We ran r2SCAN+U on Cu<sub>3</sub>Sr<sub>2</sub>O<sub>4</sub>Cl<sub>2</sub> (I4/mmm, No. 139) and found that its O NQCC (absolute value) is 4.66 MHz, its highest O NQR frequency is 1.29 MHz, its electric field gradient (EFG) V<sub>zz</sub> at chlorine nuclei is -0.37 ×10²¹ V/m², its EFG asymmetry (Cl) is 0.00, its Cl NQCC (absolute value) is 0.737 MHz and its highest Cl NQR frequency is 0.368 MHz. When CH3NH3SnBr3 (Pm) is calculated with r2SCAN+rVV10, the electric field gradient (EFG) V<sub>zz</sub> at carbon nuclei is 4.47 ×10²¹ V/m² and the EFG asymmetry (C) is 0.01. We ran r²SCAN on the Fe 2p core level of PtFe<sub>2</sub>MnN (P4/mmm, No. 123) (reference: LaFePO, in space group 129) and found that its Fermi-referenced E<sub>B</sub> is 707.24 eV, its core-level shift (CLS) is 0.44 eV, its initial-state shift is 0.96 eV and its final-state relaxation component of ΔBE is -0.52 eV. When CoLaF<sub>5</sub> (C2/c, No. 15) is calculated with r2SCAN+U, the average Bader volume per La atom is 18.7 Å3, the average Bader volume per Co atom is 9.5 Å3 and the average Bader volume per F atom is 16.7 Å3.